Formula  Symmetry  Theory  Magnetization M [Bohr magnetons per atom]
HgTi₂N₂Cl₄  P2₁/c  r²SCAN+rVV10  0.0
LuMgCo4  F-43m  r2SCAN  1.0
La₂MgO₄  I4/mmm  r2SCAN  0.0
SrCaS2  P4/mmm  HSE06  0.0